[LAK] CaY₂AlO (P4/mmm, no. 123): unit-cell volume (Z = 1) = 109.4 Å³
[GGA-PBEsol] Mo (molybdenum) (Im3̄m, no. 229): unit-cell volume = 30.65 Å³, number of atoms in the cell = 2
[PET-MAD-S 1.6 (machine-learned potential)] Ba2SbVN4 (P4mm): unit-cell volume (8 atoms) = 134.1 Å³, volume per atom = 16.76 Å³
[SG4] quartz-type germanium oxide: unit-cell volume (9 atoms) = 124.1 Å³
[r²SCAN] Sc6Cu2O (C2/m): unit-cell volume = 329.9 Å³, number of formula units Z = 2
[GGA-PBEsol] V₂CrP₃ (P6₃22, no. 182): unit-cell volume (12 atoms) = 150.0 Å³
[GGA-PBE] InNaO (P4/mmm): unit-cell volume (Z = 1) = 52.57 Å³
[SevenNet-0 (machine-learned potential)] Ti₂VCu (P4₂/mmc, no. 131): unit-cell volume (8 atoms) = 116.6 Å³
[r²SCAN] ScO₂ (scandium dioxide) (C2/m, no. 12): unit-cell volume = 126.5 Å³, number of formula units Z = 4
[GGA-PBE] In (indium metal) (I4₁/amd, no. 141) (remark: doubtful): unit-cell volume = 114.8 Å³, number of atoms in the cell = 4, volume per atom = 28.71 Å³
[r²SCAN+rVV10] C14H12INTe (P-1): unit-cell volume = 673.4 Å³, number of formula units Z = 2
[GGA-PBEsol] HgS (mercury(II) sulfide) (Pmmn, no. 59): unit-cell volume = 336.3 Å³, number of atoms in the cell = 12
[PET-OMAD-S+D3(BJ) (machine-learned potential)] wurtzite GaAs (P63mc): unit-cell volume = 87.90 Å³, number of formula units Z = 2
[B1WC] MgP (I4/mmm, no. 139): unit-cell volume = 190.9 Å³, number of formula units Z = 4
[LDA] Rb₂BiNbO₆ (Fm3̄m, no. 225): unit-cell volume = 552.2 Å³, number of atoms in the cell = 40, volume per atom = 13.81 Å³
[r²SCAN+U] Li7Mn2O6F3 (C2/m): unit-cell volume (72 atoms) = 586.1 Å³, volume per atom = 8.140 Å³